Task: estimate the PBEsol result for trigonal Zr12ON3 [P312].
Answer: volume of the unit cell (Z = 1) 283.6 Å³

Task: estimate the HSE06 result for cubic RhAl2 [Fm-3m].
Answer: unit cell volume 197.0 Å³, number of atoms in the cell 12 and volume per atom 16.42 Å³

Q: What does MACE-MPA-0 (machine-learned potential) give for InGaBN3 [Cm]?
A: The unit-cell volume (24 atoms) is 253.8 Å³ and the volume per atom is 10.57 Å³.

Task: estimate the r²SCAN+rVV10 result for orthorhombic K3OCl [Pnma].
Answer: conventional cell volume 522.6 Å³ and number of atoms in the cell 20

Q: What does r2SCAN give for tetragonal EuGdN2 [P4/mmm]?
A: The unit cell volume is 62.60 Å³ and the number of formula units Z is 1.

Q: What does PBEsol give for hexagonal Ta3Sn2PbSe6 [P-62m]?
A: The unit cell volume (Z = 1) is 278.6 Å³.

Task: estimate the PBEsol result for monoclinic MnZn6Ga6 [C2/m].
Answer: unit cell volume 398.0 Å³ and number of formula units Z 2

Task: estimate the PET-MAD-S 1.6 (machine-learned potential) result for CuTl3P2Te2 [P-4m2].
Answer: cell volume V (8 atoms) 236.4 Å³

Task: estimate the r2SCAN result for orthorhombic TaNbRuN3 [Amm2].
Answer: cell volume V (Z = 2) 131.1 Å³ and volume per atom 10.93 Å³

Q: What does r²SCAN+rVV10 give for monoclinic AlHf3S6 [C2/m]?
A: The volume of the conventional unit cell is 390.4 Å³, the number of atoms in the cell is 20 and the volume per atom is 19.52 Å³.

Q: What does r2SCAN give for rhombohedral YPb2Sb2 [R-3m]?
A: The unit cell volume (hexagonal axes, Z = 3) is 505.2 Å³.

Q: What does PET-MAD-S 1.6+D3(BJ) (machine-learned potential) give for tetragonal B2Al4P3Sb3 [P-4m2]?
A: The cell volume V (12 atoms) is 250.4 Å³.

Task: estimate the r2SCAN result for orthorhombic YRh4Ga2 [Pnma].
Answer: unit-cell volume (Z = 4) 435.7 Å³ and volume per atom 15.56 Å³

Q: What does HSE06 give for rhombohedral In4AlAsSb4 [R3m]?
A: The cell volume V (hexagonal axes) is 976.4 Å³ and the number of formula units Z is 3.

Task: estimate the LDA result for tetragonal Ta8Sb [I4/mmm].
Answer: unit-cell volume 317.3 Å³ and number of atoms in the cell 18

Task: estimate the PBE result for cubic Ta3NbC4 [Pm-3m].
Answer: unit cell volume 89.94 Å³ and number of atoms in the cell 8

Q: What does r²SCAN+rVV10 give for trigonal Tl2SnAs2S6 [P-3]?
A: The cell volume (Z = 1) is 276.9 Å³.

Task: estimate the PBE result for AuInAs2 [P4/mmm].
Answer: volume of the unit cell 86.72 Å³ and number of formula units Z 1

Q: What does r²SCAN+rVV10 give for TlInS2-III?
A: The cell volume is 189.7 Å³, the number of formula units Z is 2 and the volume per atom is 23.71 Å³.

Q: What does r2SCAN give for tetragonal HfPd5Cu2 [I4/mmm]?
A: The cell volume (16 atoms) is 232.4 Å³.

Q: What does LDA give for orthorhombic Cd2HgS3 [Imm2]?
A: The conventional cell volume is 294.2 Å³ and the number of atoms in the cell is 12.

Q: What does r²SCAN+D3(BJ)-ATM give for monoclinic Ca4PBiBr2 [P2/m]?
A: The conventional cell volume (8 atoms) is 235.9 Å³ and the volume per atom is 29.49 Å³.

Task: estimate the PBE result for V5Si3O [P63/mcm].
Answer: unit-cell volume 216.4 Å³ and number of atoms in the cell 18

Q: What does MACE-MPA-0 (machine-learned potential) give for tetragonal Ta2MnRu [P4/mmm]?
A: The unit cell volume is 60.15 Å³ and the number of formula units Z is 1.